Q: What does MACE-MPA-0 (machine-learned potential) give for Ti3NP (I4/mcm)?
A: The volume of the conventional unit cell is 259.2 Å³ and the number of atoms in the cell is 20.